Calculated properties

hexagonal PdSnU (P63/mmc); r²SCAN; unit cell volume 125.5 Å³; number of formula units Z 2; volume per atom 20.91 Å³
tetragonal Au2ReTi3 (P4/mmm); HSE; unit cell volume 98.27 Å³; number of formula units Z 1
tetragonal GaTi4 (I4/m); r²SCAN; unit cell volume 166.0 Å³; number of formula units Z 2; volume per atom 16.60 Å³
In3Sn (Cmmm); LDA; unit cell volume (8 atoms) 200.7 Å³
cubic AuReTa6 (Pm-3); r²SCAN; unit cell volume (8 atoms) 139.2 Å³
ZrTiSe4 (P2/m); LDA; unit cell volume (6 atoms) 131.1 Å³
tetragonal CuMg3Pt2 (P4/mmm); GGA-PBEsol; unit cell volume (Z = 1) 91.53 Å³
monoclinic zirconia; rigid-ion Morse (force field); unit cell volume (12 atoms) 141.6 Å³
orthorhombic AlPd2Sr2 (Immm); GGA-PBE; unit cell volume (10 atoms) 250.9 Å³
bismuth-IV; GGA-PBEsol; unit cell volume (16 atoms) 493.6 Å³; volume per atom 30.85 Å³
cubic Na4NbO12Ta3 (Im-3m); LDA; unit cell volume 486.0 Å³; number of formula units Z 2
tetragonal KSSe (I-42d); r2SCAN+rVV10; unit cell volume (Z = 16) 1406 Å³
monoclinic C2Si3 (Cm); HSE; unit cell volume 233.3 Å³; number of formula units Z 4
orthorhombic CuMg2O3 (Immm); r2SCAN+U; unit cell volume 112.1 Å³; number of formula units Z 2
Cu2ZnPbSe4 (I-42m); r²SCAN; unit cell volume (16 atoms) 382.7 Å³; volume per atom 23.92 Å³
tetragonal SiTe2 (silicon ditelluride) (I-42d); r²SCAN; unit cell volume (12 atoms) 415.1 Å³; volume per atom 34.59 Å³
pyrochlore Dy2O7V2; PBE+U; unit cell volume (Z = 8) 1034 Å³; volume per atom 11.75 Å³
Cs2CaPuI6 (Fm-3m); r2SCAN+U; unit cell volume (40 atoms) 1974 Å³
tetragonal NNbO2Sr (P4/mmm); vdW-DF3-opt2; unit cell volume (5 atoms) 66.19 Å³
MoTaNb2W4 (C2/m); GGA-PBEsol; unit cell volume (16 atoms) 259.2 Å³
monoclinic Mo3SSe5 (Cm); rev-vdW-DF2; unit cell volume 361.6 Å³; number of atoms in the cell 18; volume per atom 20.09 Å³
Ca2S5O (C2); GGA-PBEsol; unit cell volume (Z = 2) 330.1 Å³; volume per atom 20.63 Å³
rhombohedral CaIn2S4 (calcium indium sulfide) (R3m); LDA; unit cell volume (hexagonal axes, 21 atoms) 521.6 Å³; volume per atom 24.84 Å³
GaVC2 (P63mc); PET-OMAD-S (machine-learned potential); unit cell volume 94.22 Å³; number of formula units Z 2; volume per atom 11.78 Å³
tetragonal Cs3H5Mg (I4/mcm); r²SCAN; unit cell volume (Z = 4) 884.5 Å³
monoclinic AlBiS3 (P21/m); MACE-MPA-0 (machine-learned potential); unit cell volume (10 atoms) 236.4 Å³; volume per atom 23.64 Å³
tetragonal Ru2VZn (P4/mmm); LDA; unit cell volume (Z = 1) 51.20 Å³; volume per atom 12.80 Å³
orthorhombic Ag2CdGeSe2Te2 (Fmm2); r²SCAN; unit cell volume (32 atoms) 936.9 Å³
monoclinic Se4SnTl2U (P2/m); r2SCAN+rVV10; unit cell volume (8 atoms) 236.6 Å³; volume per atom 29.57 Å³
MnIrZn2 (Fm-3m); r²SCAN; unit cell volume (16 atoms) 219.2 Å³
triclinic Br4Cl2LuRb3 (P-1); LDA; unit cell volume (Z = 1) 334.5 Å³
CsLaBi2O7 (P4/mmm); SevenNet-l3i5 (machine-learned potential); unit cell volume (11 atoms) 199.6 Å³